{"compound": "Ir₂SbAsSe₂", "space_group": "P2₁", "system": "-2.25% [001] uniaxial strain, lateral dimensions fixed", "method": "DFT-r2SCAN", "nearest-neighbor distance averaged over all atoms [Å]": 2.486, "minimum first-shell coordination distance d_min of Sb [Å]": 2.550, "distance from Sb to its farthest first-shell neighbor [Å]": 2.569}
{"compound": "Al₄NiPt₂Ru", "space_group": "Cmmm", "system": "+2% equibiaxial strain in (010), other strain components zero", "method": "DFT-r2SCAN", "nearest-neighbor distance averaged over all atoms [Å]": 2.592, "minimum first-shell coordination distance d_min of Ru [Å]": 2.589, "distance from Ru to its farthest first-shell neighbor [Å]": 3.132}
{"compound": "ordered K₃Zn₀.₅Cd₀.₅H₅", "space_group": "I4̄2m", "system": "+2% equibiaxial strain in (001), other strain components zero", "method": "DFT-r2SCAN", "nearest-neighbor distance averaged over all atoms [Å]": 2.185, "minimum first-shell coordination distance d_min of H [Å]": 1.655, "distance from H to its farthest first-shell neighbor [Å]": 2.853}
{"compound": "ordered Sr₀.₇Ca₀.₃(100) surface", "space_group": "P1̄", "system": "thickness t = 11.1 Å", "method": "DFT-r2SCAN", "nearest-neighbor distance averaged over all atoms [Å]": 3.988, "slab thickness d between the centres of the outermost atoms [Å]": 10.35, "shortest interatomic distance [Å]": 3.736}
{"compound": "Co4Pt5Cd", "space_group": "P4/mmm", "system": "on the lattice of Co4Pt5Zn", "method": "DFT-PBEsol", "nearest-neighbor distance averaged over all atoms [Å]": 2.583, "mean distance d_avg of the 12 nearest atoms from the Cd site [Å]": 2.793}
{"compound": "Cr₂ReO₆(100) surface", "space_group": "P4₂/mnm", "system": "thickness t = 9.0 Å", "method": "DFT-r2SCAN", "nearest-neighbor distance averaged over all atoms [Å]": 1.873, "slab thickness d between the centres of the outermost atoms [Å]": 8.693, "shortest interatomic distance [Å]": 1.782}
{"compound": "CdO", "space_group": "Fm3̄m", "system": "+2% equibiaxial strain in (110), other strain components zero", "method": "DFT-r2SCAN", "nearest-neighbor distance averaged over all atoms [Å]": 2.377, "minimum first-shell coordination distance d_min of O [Å]": 2.377, "distance from O to its farthest first-shell neighbor [Å]": 2.400}
{"compound": "Co₄Ir₃", "space_group": "R3m", "system": "+2% [11̄00] uniaxial strain, lateral dimensions fixed", "method": "DFT-PBEsol", "nearest-neighbor distance averaged over all atoms [Å]": 2.515, "minimum first-shell coordination distance d_min of Co [Å]": 2.441, "distance from Co to its farthest first-shell neighbor [Å]": 2.661}
{"compound": "fcc Ar", "space_group": "Fm-3m", "system": "+1.6% biaxial strain in the (111) plane, other dimensions held", "method": "HSE06+D3", "nearest-neighbor distance averaged over all atoms [Å]": 3.939, "minimum first-shell coordination distance d_min of Ar [Å]": 3.939, "distance from Ar to its farthest first-shell neighbor [Å]": 3.981}
{"compound": "Cu₂AgBr₄", "space_group": "I4̄", "system": "lattice fixed to that of AgCu₂I₄", "method": "DFT-r2SCAN", "nearest-neighbor distance averaged over all atoms [Å]": 2.509, "mean distance d_avg of the 3 nearest atoms from the Br site [Å]": 2.570}
{"compound": "MnCO3", "space_group": "P2/c", "system": "spins 120° spiral", "method": "DFT-PBEsol", "nearest-neighbor distance averaged over all atoms [Å]": 1.461}
{"compound": "C₄H₈N₂O₄", "space_group": "C2/m", "system": "sheared by +1.2% between the [100] and [010] axes", "method": "HSE06+D3", "nearest-neighbor distance averaged over all atoms [Å]": 1.125, "minimum first-shell coordination distance d_min of O [Å]": 1.253, "distance from O to its farthest first-shell neighbor [Å]": 1.254}
{"compound": "MgTaPt2", "space_group": "P4/mmm", "system": "(110) surface, 12.1 Å film", "method": "DFT-r2SCAN", "nearest-neighbor distance averaged over all atoms [Å]": 2.756, "slab thickness d between the centres of the outermost atoms [Å]": 10.92, "shortest interatomic distance [Å]": 2.699}
{"compound": "Co₂PtSc", "space_group": "P4/mmm", "system": "up-up-down-down spin configuration", "method": "DFT-PBEsol", "nearest-neighbor distance averaged over all atoms [Å]": 2.663}
{"compound": "AlPS4", "space_group": "C2/m", "system": "sheet, 3 layers", "method": "HSE06+D3", "nearest-neighbor distance averaged over all atoms [Å]": 2.087, "vertical height h between the lowest and highest atoms [Å]": 16.37, "average interlayer spacing [Å]": 6.354}
{"compound": "SnRaLi₂Se₄(100) surface", "space_group": "I4̄2m", "system": "thickness t = 7.1 Å", "method": "DFT-HSE06", "nearest-neighbor distance averaged over all atoms [Å]": 2.630, "slab thickness d between the centres of the outermost atoms [Å]": 6.584, "shortest interatomic distance [Å]": 2.496}
{"compound": "Ag3Al", "space_group": "P-6m2", "system": "(11-20) surface, 7.2 Å film", "method": "DFT-r2SCAN", "nearest-neighbor distance averaged over all atoms [Å]": 2.714, "slab thickness d between the centres of the outermost atoms [Å]": 5.678, "shortest interatomic distance [Å]": 2.663}
{"compound": "TaCrGe", "system": "(10-10) film, about 12 Å thick (on the ordered crystal's own axes), with W for the outermost Ta", "method": "DFT-PBEsol", "nearest-neighbor distance averaged over all atoms [Å]": 2.481, "vertical height h between the lowest and highest atoms [Å]": 10.27, "distance from a substituted site to the nearest host atom in the film [Å]": 2.463}
{"compound": "AuLaO₂", "space_group": "Pnnm", "system": "+1.5% equibiaxial strain in (010), other strain components zero", "method": "DFT-HSE06", "nearest-neighbor distance averaged over all atoms [Å]": 2.119, "minimum first-shell coordination distance d_min of Au [Å]": 2.002, "distance from Au to its farthest first-shell neighbor [Å]": 2.002}
{"compound": "Fe₂SrS₄", "space_group": "I4/m", "system": "lattice fixed to that of BaFe₂S₄", "method": "DFT-HSE06", "nearest-neighbor distance averaged over all atoms [Å]": 2.368, "mean distance d_avg of the 12 nearest atoms from the Sr site [Å]": 3.654}
{"compound": "Sn₂NiMg(100) surface", "space_group": "Cmmm", "system": "thickness t = 9.2 Å", "method": "DFT-r2SCAN", "nearest-neighbor distance averaged over all atoms [Å]": 2.612, "slab thickness d between the centres of the outermost atoms [Å]": 7.021, "shortest interatomic distance [Å]": 2.590}
{"compound": "Ti3Al7", "space_group": "C2/m", "system": "(110) surface, 15.0 Å film", "method": "DFT-r2SCAN", "nearest-neighbor distance averaged over all atoms [Å]": 2.701, "slab thickness d between the centres of the outermost atoms [Å]": 14.14, "shortest interatomic distance [Å]": 2.597}
{"compound": "Al₄ScY₃(110) surface", "space_group": "P4/mmm", "system": "thickness t = 9.9 Å", "method": "DFT-r2SCAN", "nearest-neighbor distance averaged over all atoms [Å]": 3.032, "slab thickness d between the centres of the outermost atoms [Å]": 8.121, "shortest interatomic distance [Å]": 2.936}
{"compound": "Ba2CuSi", "space_group": "R3m", "system": "on the lattice of Ba2PtSi", "method": "DFT-r2SCAN", "nearest-neighbor distance averaged over all atoms [Å]": 2.918, "mean distance d_avg of the 3 nearest atoms from the Cu site [Å]": 2.519}
{"compound": "Rh₄VHf₃", "space_group": "I4/mmm", "system": "lattice fixed to that of Nb₃VRh₄", "method": "DFT-PBEsol", "nearest-neighbor distance averaged over all atoms [Å]": 2.739, "mean distance d_avg of the 12 nearest atoms from the Hf site [Å]": 2.758}
{"compound": "MnSrF₆", "space_group": "P312", "system": "lattice fixed to that of CaMnF₆", "method": "DFT-PBEsol", "nearest-neighbor distance averaged over all atoms [Å]": 1.867, "mean distance d_avg of the 6 nearest atoms from the Sr site [Å]": 2.344}
{"compound": "Zn₂MgSe₃(100) surface", "space_group": "I4̄m2", "system": "thickness t = 10.1 Å", "method": "DFT-HSE06", "nearest-neighbor distance averaged over all atoms [Å]": 2.454, "slab thickness d between the centres of the outermost atoms [Å]": 8.527, "shortest interatomic distance [Å]": 2.403}
{"compound": "Ba4Bi2O", "space_group": "I4mm", "system": "(100) surface, 5.2 Å film", "method": "DFT-r2SCAN", "nearest-neighbor distance averaged over all atoms [Å]": 2.923, "slab thickness d between the centres of the outermost atoms [Å]": 4.550, "shortest interatomic distance [Å]": 2.486}
{"compound": "In5SiS4", "space_group": "I4/m", "system": "on the lattice of Sc5SiS4", "method": "DFT-PBEsol", "nearest-neighbor distance averaged over all atoms [Å]": 2.560, "mean distance d_avg of the 6 nearest atoms from the In site [Å]": 2.604}
{"compound": "IrNiGe₂", "space_group": "P2₁/c", "system": "-2.25% equibiaxial strain in (001), other strain components zero", "method": "DFT-r2SCAN", "nearest-neighbor distance averaged over all atoms [Å]": 2.370, "minimum first-shell coordination distance d_min of Ge [Å]": 2.332, "distance from Ge to its farthest first-shell neighbor [Å]": 2.932}
{"compound": "In₂Hf₆S(111) surface", "space_group": "Fm3̄m", "system": "thickness t = 21.0 Å", "method": "DFT-r2SCAN", "nearest-neighbor distance averaged over all atoms [Å]": 2.635, "slab thickness d between the centres of the outermost atoms [Å]": 18.74, "shortest interatomic distance [Å]": 2.433}
{"compound": "Pb₂HfGeO₈", "space_group": "Cmm2", "system": "lattice fixed to that of HfSn₂GeO₈", "method": "DFT-r2SCAN", "nearest-neighbor distance averaged over all atoms [Å]": 1.945, "mean distance d_avg of the 6 nearest atoms from the Pb site [Å]": 2.115}